First-principles data

We ran DFT-r2SCAN on CaScIrO6 (P-31c) (remark: may be too low, without LO-TO splitting) and found that its ω$_{max}$ is 735 cm⁻¹.
We ran DFT-r2SCAN on CaVTeO$_6$ (P-31c, trigonal) and found that its ω$_{max}$ is 743 cm⁻¹, its highest LO phonon frequency at Γ is 743 cm⁻¹, its mean phonon frequency is 386 cm⁻¹, its Debye temperature from the mean phonon frequency is 740 K, its largest phonon DOS gap is 7 cm⁻¹ and its ZPE is 71.7 meV atom⁻¹.